Ni3W in #223 / EAM (force field) / volume of the unit cell 99.35 Å³ / number of atoms in the cell 8 / volume per atom 12.42 Å³
PtRh2Te6 in P-31m / r2SCAN+rVV10 / volume of the unit cell 219.0 Å³ / number of formula units Z 1
CrZn15Ge16P32 in I-4 / HSE06 hybrid DFT / volume of the unit cell 2587 Å³ / number of formula units Z 2 / volume per atom 20.21 Å³
CO2Si2 in #119 / MACE-MPA-0+D3(BJ) (machine-learned potential) (remark: doubtful: it relaxed to a cell whose proportions differ from the given one's by over 8%) / volume of the unit cell (Z = 2) 118.2 Å³ / volume per atom 11.82 Å³